Calculated properties

Crystal, Symmetry, Theory, Result
CrNb2O6, #136, r²SCAN+U shifted to the HSE06 gap, theoretical onset above band gap 0.26 eV; onset of direct absorption at 10 per μm 1.91 eV; direct absorption at 589 nm 9.3 per μm; efficiency of an ideal solar cell 0.5 μm thick by direct absorption 24.5 %
Mg2Ga2Te2S3, #164, r²SCAN+rVV10 shifted to the HSE06 gap, theoretical onset above band gap 0.82 eV; onset of direct absorption at 10 per μm 3.41 eV; direct absorption at 589 nm 0.00 per μm; efficiency of an ideal solar cell 0.5 μm thick by direct absorption 4.0 %
EuLu2Se4, #62, r²SCAN+rVV10 shifted to the HSE06 gap, theoretical onset above band gap 0.00 eV; onset of direct absorption at 10 per μm 4.44 eV; direct absorption at 589 nm 6.5 per μm; efficiency of an ideal solar cell 0.5 μm thick by direct absorption 28.1 %
MnFeCl6, C2/m, r²SCAN+U+rVV10 shifted to the HSE06 gap, theoretical onset above band gap 0.46 eV; onset of direct absorption at 10 per μm 2.29 eV; direct absorption at 589 nm 2.2 per μm; efficiency of an ideal solar cell 0.5 μm thick by direct absorption 16.9 %
SrPtIrO6, #149, r²SCAN shifted to the HSE06 gap, theoretical onset above band gap 0.22 eV; onset of direct absorption at 10 per μm 1.87 eV; direct absorption at 589 nm 59 per μm; efficiency of an ideal solar cell 0.5 μm thick by direct absorption 24.5 %
KFeHfS3, P21/m, r²SCAN shifted to the HSE06 gap, theoretical onset above band gap 0.61 eV; onset of direct absorption at 10 per μm 2.04 eV; direct absorption at 589 nm 15 per μm; efficiency of an ideal solar cell 0.5 μm thick by direct absorption 22.6 %
Ca2Mo3O8, #2, r²SCAN+U shifted to the HSE06 gap, theoretical onset above band gap 0.27 eV; onset of direct absorption at 10 per μm 3.89 eV; direct absorption at 589 nm 4.8 per μm; efficiency of an ideal solar cell 0.5 μm thick by direct absorption 21.1 %
In2GaVO6, R3, r²SCAN+U shifted to the HSE06 gap, theoretical onset above band gap 0.65 eV; onset of direct absorption at 10 per μm 4.78 eV; direct absorption at 589 nm 0.00 per μm; efficiency of an ideal solar cell 0.5 μm thick by direct absorption 3.7 %
Ca3LaCr2Ti2O12, P1, r²SCAN+U shifted to the HSE06 gap, theoretical onset above band gap 0.02 eV; onset of direct absorption at 10 per μm 1.49 eV; efficiency of an ideal solar cell 0.5 μm thick by direct absorption 24.4 %
SrSnSeS, Pmm2, r²SCAN+rVV10 shifted to the HSE06 gap, theoretical onset above band gap 0.04 eV; onset of direct absorption at 10 per μm 1.46 eV; efficiency of an ideal solar cell 0.5 μm thick by direct absorption 17.4 %
PdPtSbO6, #15, r²SCAN shifted to the HSE06 gap, theoretical onset above band gap 0.12 eV; onset of direct absorption at 10 per μm 1.58 eV; direct absorption at 589 nm 36 per μm; efficiency of an ideal solar cell 0.5 μm thick by direct absorption 29.1 %
Sr2BiInTe5, Cmc21, r²SCAN+rVV10 shifted to the HSE06 gap, theoretical onset above band gap 0.32 eV; onset of direct absorption at 10 per μm 2.14 eV; direct absorption at 589 nm 8.5 per μm; efficiency of an ideal solar cell 0.5 μm thick by direct absorption 23.9 %